Calculated properties

Task: estimate the PBE result for Pt$_2$Si$_3$ (space group P6$_3$/mmc, #194).
Answer: volume of the unit cell 162.4 Å³ and number of atoms in the cell 10

Task: estimate the r2SCAN+rVV10 result for La$_3$Co (space group P$\bar{6}$m2, #187).
Answer: volume of the unit cell (Z = 1) 119.6 Å³

Q: What does vdW-DF3-opt1 give for lithium aluminum telluride (LiAlTe$_2$) (space group P3m1, #156)?
A: The volume of the unit cell (Z = 1) is 104.9 Å³.

Task: estimate the r2SCAN+rVV10 result for Hg$_4$MnTe$_5$ (space group I$\bar{4}$, #82).
Answer: volume of the unit cell (20 atoms) 678.2 Å³ and volume per atom 33.91 Å³

Task: estimate the HSE12s result for NbMoAs2 (space group P3m1).
Answer: volume of the unit cell (8 atoms) 131.1 Å³

Q: What does r2SCAN give for CaPtGa$_4$ (space group Cmcm, #63)?
A: The volume of the unit cell (24 atoms) is 443.3 Å³.

Task: estimate the r2SCAN result for Sr2La2MgRuO8 (space group P-1).
Answer: volume of the unit cell (56 atoms) 768.3 Å³

Q: What does PBE give for C15 CaAl2 (space group Fd-3m)?
A: The volume of the unit cell is 514.5 Å³, the number of formula units Z is 8 and the volume per atom is 21.44 Å³.

Task: estimate the r2SCAN result for Cs$_4$Na$_2$Li$_2$TeSe$_3$ (space group Fmm2, #42).
Answer: volume of the unit cell 1603 Å³ and number of formula units Z 4

Task: estimate the r2SCAN result for Al$_2$CTe (space group I$\bar{4}$2d, #122).
Answer: volume of the unit cell 298.6 Å³ and number of atoms in the cell 16

Task: estimate the EAM (force field) result for CsCl-type CoFe.
Answer: volume of the unit cell (2 atoms) 22.75 Å³

Task: estimate the PET-OMat-S (machine-learned potential) result for indium(III) oxide (In$_2$O$_3$) (space group C2/m, #12).
Answer: volume of the unit cell (30 atoms) 383.2 Å³

Task: estimate the r2SCAN result for Cs$_3$YBr$_6$ (space group Fm$\bar{3}$m, #225).
Answer: volume of the unit cell 1870 Å³ and number of atoms in the cell 40

Task: estimate the r2SCAN+rVV10 result for Tl$_2$NdBiS$_4$ (space group P2/m, #10).
Answer: volume of the unit cell 217.8 Å³, number of atoms in the cell 8 and volume per atom 27.22 Å³

Task: estimate the PET-OMat-S (machine-learned potential) result for TaSi$_3$C$_4$ (space group P3m1, #156).
Answer: volume of the unit cell 91.49 Å³ and number of atoms in the cell 8

Task: estimate the SevenNet-0 (machine-learned potential) result for Zn$_2$Pb$_2$SeS$_3$ (space group Pm, #6).
Answer: volume of the unit cell 203.7 Å³, number of atoms in the cell 8 and volume per atom 25.46 Å³